First-principles data

ZrTi2ZnN in P4/mmm by r2SCAN -> local magnetic moment on Zr 0.07 μB, local magnetic moment on Ti 0.26 μB
triclinic CuWO4 in P-1, (110) surface, 6.9 Å film by LDA (remark: not the ground state) -> magnetic moment per atom 0.00 μB/atom
C5H7N3O4 in P-1 by r²SCAN + spin-orbit coupling -> SOC-induced valence-band spin splitting 0.00 meV, α (VB spin splitting) 0.00 eV Å, conduction-band spin splitting Δc 0.00 meV, conduction band spin splitting parameter αc 0.00 eV Å
Co2Ga2Sn in P-3m1, neutral Ga vacancy, 30-atom cell, from the pure elements by LDA (remark: doubtful: it includes the strain energy of another functional's geometry) -> E_f 2.30 eV
C10H8Br2Cl2N2Pt in P-1 by r²SCAN+rVV10 -> mean Bader atomic volume of nitrogen 11.4 Å³, mean Bader atomic volume of hydrogen 5.8 Å³, mean Bader atomic volume of platinum 20.8 Å³, mean Bader atomic volume of carbon 10.2 Å³, mean Bader atomic volume of bromine 34.2 Å³, mean Bader atomic volume of chlorine 29.5 Å³
AlAg2 in I4/mmm by HSE06 -> softest optical mode frequency at q = 0 (negative if unstable) 119.3 1/cm
Gd2SnAt2 in P-3m1 by r²SCAN+rVV10 -> splitting between the top valence band and the next same-spin band 0.00 eV
strontium metasilicate (SrSiO3) in Pm-3m by r²SCAN shifted to the HSE06 gap -> optical absorption edge at 10 μm⁻¹ (direct transitions only) 8.49 eV, linear absorption coefficient (direct transitions, 589 nm) 0.00 per μm, ideal solar cell efficiency for a 0.5 μm thick absorber with direct absorption only 0.0 %
(110)-oriented ordered InSb0.5As0.5 surface in P-4m2 by r2SCAN -> surface energy σ 0.60 J m⁻²
Tb2CoGa8 in P4/mmm by PBEsol (remark: not the ground state) -> electronic density of states near the Fermi level (within about 0.4 eV) 1.235 states/eV per atom, DOS spin polarization near EF -74.24 %, maximum local spin moment 5.897 μB
barium pyroborate (Ba2B2O5) in P21/c by HSE06 -> theoretical lowest direct bandgap 5.79 eV
Hf2CTe in P63/mmc by r2SCAN -> minimum Hf–C interatomic distance 2.33 Å, minimum Hf–Te interatomic distance 2.94 Å
TcOF3 in P212121 by r2SCAN -> splitting between the top valence band and the next same-spin band 0.00 eV
Ba2RhF8 in C2/m by r2SCAN -> minimum Rh–F interatomic distance 1.88 Å, minimum Ba–F interatomic distance 2.55 Å
LaMnInSe3 in Pnma by r²SCAN+rVV10 -> hole effective mass along the b axis 0.96 m₀, mh* (∥ c) 1.4 m₀, m*h,a 1.6 m₀
Sn3Se3S in Cmcm by r²SCAN+rVV10 -> atomic volume 26.5 A^3/atom